DFT results

- PtGaSb (space group F-43m, No. 216): r²SCAN permittivity at 633 nm (ε1) 7.5, permittivity at 633 nm (ε2) 15
- Fe2RuSi (space group Pmmm): r²SCAN permittivity at 633 nm (ε1) 2.8, permittivity at 633 nm (ε2) 31
- SrY2Ag3 (space group P4/mmm): r²SCAN permittivity at 633 nm (ε1) -3.2, permittivity at 633 nm (ε2) 5.0
- MnRuRhGa (space group F-43m, No. 216): r²SCAN permittivity at 633 nm (ε1) 3.0, permittivity at 633 nm (ε2) 24
- Ca2Ir2InGe3 (space group Cm, No. 8): r²SCAN permittivity at 633 nm (ε1) -0.66, permittivity at 633 nm (ε2) 14
- MoNi4Cu2 (space group Cmmm): r²SCAN permittivity at 633 nm (ε1) -8.0, permittivity at 633 nm (ε2) 34
- Nb4Mo11B20 (space group Immm): r²SCAN permittivity at 633 nm (ε1) -15, permittivity at 633 nm (ε2) 22
- BaRu2Ga9 (space group P6/mmm, No. 191): r²SCAN permittivity at 633 nm (ε1) 3.3, permittivity at 633 nm (ε2) 29